Calculated properties

PET-MAD-S 1.6 (machine-learned potential) run on body-centered cubic Ta, -1.5% equibiaxial strain in (001) finished: E_strain = 2.730 meV per atom, average in-plane stress (tensile positive) = -1.718 GPa